Within HSE06 + SOC, electron carriers in TlH5P2O8 (space group C2/c, no. 15) is found to have a Seebeck coefficient at 300 K (doping 1e+18 per cm³) of -611 μV/K, a Seebeck coefficient at 300 K (doping 1e+19 per cm³) of -414 μV/K, a Seebeck coefficient at 300 K (doping 1e+20 per cm³) of -231 μV/K and a Seebeck coefficient at 300 K (doping 1e+21 per cm³) of -92 μV/K. Electron carriers in 6R-CaSi2 (space group R-3m, no. 166) was studied in r²SCAN + SOC (remark: The undoped crystal's own electrons and holes change the coefficient by 10 μV/K or more up to 10²¹ per cm³ at 300 K, up to 10²¹ at 600 K and up to 10²¹ at 900 K, and the second set's often at heavier doping and lower temperature too. Those values hang on the overlap, and on giving electrons and holes the same relaxation time. r2SCAN can close a real gap. HSE06 gives these bands no gap), where its Seebeck coefficient at 300 K (doping 1e+18 per cm³) equals -11 μV/K, its Seebeck coefficient at 300 K (doping 1e+19 per cm³) equals -11 μV/K, its Seebeck coefficient at 300 K (doping 1e+20 per cm³) equals -10 μV/K and its Seebeck coefficient at 300 K (doping 1e+21 per cm³) equals -7 μV/K. Holes in Ba3YIrO6 (space group R-3c) was studied in r²SCAN + SOC (remark: The holes are so heavy that they may hop rather than move in bands, which the calculation assumes), where its Seebeck coefficient at 300 K (doping 1e+18 per cm³) equals 761 μV/K, its Seebeck coefficient at 300 K (doping 1e+19 per cm³) equals 562 μV/K, its Seebeck coefficient at 300 K (doping 1e+20 per cm³) equals 363 μV/K and its Seebeck coefficient at 300 K (doping 1e+21 per cm³) equals 160 μV/K. Within r²SCAN + SOC, electrons in Bi2ZnTiO6 (space group Cm) is found to have a Seebeck coefficient at 300 K (doping 1e+18 per cm³) of -413 μV/K, a Seebeck coefficient at 300 K (doping 1e+19 per cm³) of -220 μV/K, a Seebeck coefficient at 300 K (doping 1e+20 per cm³) of -67 μV/K and a Seebeck coefficient at 300 K (doping 1e+21 per cm³) of -49 μV/K. Valence-band holes in C4H6ClLiO6 (space group P-1, no. 2) was studied in HSE06 + SOC (remark: The holes are so heavy that they may hop rather than move in bands, which the calculation assumes), where its Seebeck coefficient at 300 K (doping 1e+18 per cm³) equals 809 μV/K, its Seebeck coefficient at 300 K (doping 1e+19 per cm³) equals 611 μV/K, its Seebeck coefficient at 300 K (doping 1e+20 per cm³) equals 412 μV/K and its Seebeck coefficient at 300 K (doping 1e+21 per cm³) equals 213 μV/K. Electrons in TlC6OF5 (space group P-1) was studied in HSE06 + SOC, where its Seebeck coefficient at 300 K (doping 1e+18 per cm³) equals -449 μV/K, its Seebeck coefficient at 300 K (doping 1e+19 per cm³) equals -255 μV/K, its Seebeck coefficient at 300 K (doping 1e+20 per cm³) equals -93 μV/K and its Seebeck coefficient at 300 K (doping 1e+21 per cm³) equals -21 μV/K. Within r²SCAN + SOC, valence-band holes in Zn3Rb2S4 (space group Ibam, no. 72) is found to have a Seebeck coefficient at 300 K (doping 1e+18 per cm³) of 706 μV/K, a Seebeck coefficient at 300 K (doping 1e+19 per cm³) of 508 μV/K, a Seebeck coefficient at 300 K (doping 1e+20 per cm³) of 315 μV/K and a Seebeck coefficient at 300 K (doping 1e+21 per cm³) of 137 μV/K. Valence-band holes in HfSc2S5 (space group Cmcm, no. 63) was studied in HSE06 + SOC, where its Seebeck coefficient at 300 K (doping 1e+18 per cm³) equals 458 μV/K, its Seebeck coefficient at 300 K (doping 1e+19 per cm³) equals 264 μV/K, its Seebeck coefficient at 300 K (doping 1e+20 per cm³) equals 101 μV/K and its Seebeck coefficient at 300 K (doping 1e+21 per cm³) equals 31 μV/K.